formula & space group & theory & remark & result \\
\hline
half-Heusler TaIrSn & - & DFT-PBE & - & total spin moment per formula unit 0.00 μB \\
triclinic Cu$_8$Ga$_7$RuO$_{16}$ & P1 & DFT (r2SCAN) & the magnetic order is undecided & net moment per formula unit 1.08 μB \\
tetragonal Co$_4$Pd$_3$ & I4/mmm & v2-sregTM & - & total magnetic moment 8.07 μB per formula unit \\
orthorhombic CsMoCl$_4$ & Cmcm & r2SCAN+U+rVV10 & - & magnetic moment per formula unit 0.00 μB \\
orthorhombic Sb$_2$RuFeO$_6$ & Pmm2 & DFT-PBE & doubtful; another spin order may be lower & net moment per formula unit 2.98 μB \\
BaFe2Se4 & P6322 & DFT-PBEsol & - & net moment 0.00 μB/formula unit \\
CaMnAs2O7 & P21/c & r2SCAN+U & - & magnetic moment 0.00 μB/formula unit \\
orthorhombic Ba$_2$In & Pnma & DFT (r2SCAN) & - & total magnetic moment per formula unit 0.50 μB \\
monoclinic MnCdCu$_4$Si$_2$Se$_8$ & Pm & hybrid DFT (HSE06) & another spin order may be lower & magnetic moment 5.00 μB per formula unit \\
orthorhombic InAsO$_3$ & Pnma & HSE06+D3 & - & magnetic moment per formula unit 0.00 μB \\
tetragonal KPd$_2$P$_2$ & I4/mmm & DFT (r2SCAN) & - & total magnetic moment per formula unit 0.00 μB \\
hexagonal Ta$_2$HS$_4$ & P-6m2 & r2SCAN+rVV10 & the magnetic order is undecided & total magnetic moment 0.70 μB per formula unit \\
cubic Mn$_2$RuAs & F-43m & DFT (r2SCAN) & - & magnetic moment per formula unit 0.00 μB \\
orthorhombic Na$_3$AuO$_2$ & Ibam & DFT (r2SCAN) & - & total magnetic moment 0.00 μB per formula unit \\
KTaF6 & Fm-3m & PBE0 & - & total magnetic moment 0.00 μB/formula unit \\
orthorhombic Lu$_2$AlB$_6$ & Pmma & DFT-PBE & - & magnetic moment 0.00 μB/formula unit \\
monoclinic MgV$_4$O$_8$ & Cm & r2SCAN+U & - & magnetic moment 6.00 μB per formula unit \\
antiperovskite Co$_3$SnC & - & DFT (r2SCAN) & - & total magnetic moment per formula unit 2.89 μB \\
tetragonal CuCd$_2$GaS$_4$ & I-42m & DFT (r2SCAN) & - & total magnetic moment 0.00 μB/formula unit \\
hexagonal Y$_3$Fe$_2$ & P6$_3$/m & DFT-PBEsol & doubtful; another spin order may be lower & net moment per formula unit 0.53 μB \\
tetragonal CdAs$_2$ (cadmium diarsenide) & I4$_1$22 & hybrid DFT (HSE06) & - & total spin moment 0.00 μB/formula unit \\
orthorhombic GdFeB$_4$ & Pbam & DFT (r2SCAN) & - & total spin moment 5.5 μB per formula unit \\
cubic TiTaWRe & F-43m & DFT (r2SCAN) & - & net moment 0.00 μB/formula unit \\
monoclinic Zr$_{24}$W$_7$N$_{48}$Te & Cm & DFT (r2SCAN) & - & magnetic moment 0.00 μB per formula unit \\
AgAu3 & Pmmn & DFT (r2SCAN) & - & total magnetic moment 0.00 μB per formula unit \\
LiYNi2Ge2 & Pmc21 & DFT (r2SCAN) & - & magnetic moment 0.00 μB per formula unit \\
tetragonal Zr$_2$Ni$_2$InSb & P-4m2 & DFT-PBE & - & magnetic moment 0.00 μB/formula unit \\
tetragonal Mn$_4$NiPd$_5$Cu$_2$ & I4/mmm & DFT-PBEsol & another spin order may be lower & total spin moment 17.59 μB/formula unit \\
orthorhombic Pb(C$_3$H$_2$O$_2$N$_3$)Br·H$_2$O & Pna2$_1$ & hybrid DFT (HSE06) & - & total magnetic moment 0.00 μB per formula unit \\
L21 Co$_2$MnAl & - & DFT-PBE & - & total spin moment per formula unit 4.02 μB \\
orthorhombic Fe$_2$W$_2$O$_9$ & Cmc2$_1$ & r2SCAN+U & - & net magnetic moment 0.00 μB per formula unit \\
monoclinic Ba$_{15}$SrO$_4$F$_{24}$ & Cm & PBE0 & - & net moment 0.00 μB/formula unit \\